{"compound": "gallium antimonide", "method": "vdW-DF2", "cell volume [Å³]": 264.1, "number of formula units Z": 4}
{"compound": "lithium gallate", "space_group": "I4₁/amd, No. 141", "method": "DFT-r2SCAN", "cell volume [Å³]": 138.1, "number of formula units Z": 4}
{"compound": "BCRh₆Y₂", "space_group": "Fm3̄m, No. 225", "method": "DFT-HSE06", "cell volume (Z = 4) [Å³]": 569.2}
{"compound": "Ca₂Ge₃Zn", "space_group": "P6₃/mmc, No. 194", "method": "DFT-r2SCAN", "cell volume (Z = 2) [Å³]": 266.8}
{"compound": "AgP₂Y", "space_group": "P4/nmm, No. 129", "method": "DFT-r2SCAN", "cell volume [Å³]": 150.4, "number of atoms in the cell": 8}
{"compound": "C₃HfTa₂", "space_group": "P3̄m1, No. 164", "method": "PET-OMat-S (machine-learned potential)", "cell volume [Å³]": 69.66, "number of atoms in the cell": 6}
{"compound": "C11H12ClF3N2O2RuS", "space_group": "P-1", "method": "r2SCAN+rVV10", "cell volume [Å³]": 701.6, "number of atoms in the cell": 66, "volume per atom [Å³]": 10.63}
{"compound": "Pd₃Pt", "space_group": "Cmmm, No. 65", "method": "EAM (force field)", "cell volume [Å³]": 116.9, "number of atoms in the cell": 8}
{"compound": "MoTaSe4", "space_group": "P-6m2", "method": "PBE+D3(BJ)", "cell volume [Å³]": 123.2, "number of formula units Z": 1}
{"compound": "AsCr₃Hf₃P₂", "space_group": "P6̄2m, No. 189", "method": "DFT-HSE06", "cell volume [Å³]": 130.4, "number of atoms in the cell": 9}
{"compound": "EuGe2-type strontium digermanide", "method": "WC", "cell volume [Å³]": 75.58, "number of atoms in the cell": 3}
{"compound": "Ga₂La₄N₅", "space_group": "C2/m, No. 12", "method": "PET-OMat-S (machine-learned potential)", "cell volume (22 atoms) [Å³]": 395.1}